Within r2SCAN+rVV10, La2O2Cl (P4/nmm) is found to have a unit cell volume of 221.6 Å³ and a number of formula units Z of 2.

Within r2SCAN+rVV10, In3AsSe3 (Pmm2, no. 25) is found to have a unit-cell volume (7 atoms) of 204.5 Å³.

TaTiSi2 (Cmmm) was studied in DFT (PBE), where its volume of the conventional unit cell (Z = 2) equals 123.3 Å³ and its volume per atom equals 15.41 Å³.

defect chalcopyrite CdGa2Se4 was studied in PET-OMAD-S (machine-learned potential), where its unit-cell volume equals 353.8 Å³ and its number of atoms in the cell equals 14.

Within MACE-MPA-0+D3(BJ) (machine-learned potential), In2Ga2AlAs4P (Cm, no. 8) is found to have a conventional cell volume of 489.4 Å³ and a number of atoms in the cell of 20.

VRh (P4/mmm, no. 123) was studied in HSE06 hybrid DFT, where its cell volume equals 26.36 Å³ and its number of formula units Z equals 1.

Nb2RuAg (P4/mmm, no. 123) was studied in r2SCAN meta-GGA, where its cell volume V equals 65.23 Å³, its number of atoms in the cell equals 4 and its volume per atom equals 16.31 Å³.

Within MACE-MPA-0 (machine-learned potential), ScGaZnO4 (R3m, no. 160) is found to have a unit cell volume (hexagonal axes, 21 atoms) of 245.9 Å³.